Calculated properties

Task: estimate the PBEsol result for cubic PtSbTe (space group P213, cubic) (compare: mixture).
Answer: volume in PBEsol 23.34 Å³ per atom and formation energy in PBEsol -0.416 eV per atom